Calculated properties

Task: estimate the r2SCAN result for the (110) surface of HfTi4N5 (I4/mmm) (6.4 Å film).
Answer: density of states within about 0.2 eV of the Fermi level 0.398 states/eV per atom

Task: estimate the r2SCAN+D3(BJ) result for Pd3SeS5 (R3) (biaxial ε∥ = -2%, (0001) plane).
Answer: density of states within about 0.2 eV of the Fermi level 0.238 states/eV per atom, energy relative to the unstrained cell 7.488 meV/atom and mean in-plane stress, positive in tension -3.354 GPa

Q: What does SCAN give for ZnSiAs2 (R3m) (+2% equibiaxial strain in (11-20), other strain components zero)?
A: The density of states within about 0.2 eV of the Fermi level is 0.115 states/eV per atom.

Task: estimate the AM05 result for SnCu2Y (I4/mmm) (at the lattice parameters of YRh2Sn).
Answer: density of states within about 0.2 eV of the Fermi level 0.332 states/eV per atom and mean Fermi velocity 7.178 10⁵ m/s